DFT results

MgB2O4 (C2/c); G0W0 from r2SCAN; calculated excess of the least direct gap over the band gap by G0W0, before the exciton 0.26 eV
GaAl2(PO4)3 (C2); G0W0 from r2SCAN; calculated excess of the least direct gap over the band gap by G0W0, before the exciton 0.12 eV